Calculations on Ta3Ru2Ga (P4/mmm) with DFT (PBEsol) yield a lowest optical phonon at the zone centre (negative if imaginary) of 64.82 cm⁻¹, a resistivity from phonons at 300 K (in the basal plane) of 41.91 μΩ cm, a resistivity from phonons at 300 K (along c) of 87.43 μΩ cm, an electron-phonon coupling constant λ of 0.847 and an electrons' mean free path at 300 K of 3.667 nm.

Calculations on VWSi4 (P4/mmm) with r2SCAN meta-GGA yield a lowest optical phonon at the zone centre (negative if imaginary) of 198.9 cm⁻¹.

With MACE-MPA-0 (machine-learned potential), we obtain for Hf3InN4 (Pm-3m) a lowest optical phonon at the zone centre (negative if imaginary) of 87.02 cm⁻¹.

With DFT (PBEsol), we obtain for TaGaN₂ (P3m1) a lowest optical phonon at the zone centre (negative if imaginary) of 98.06 cm⁻¹.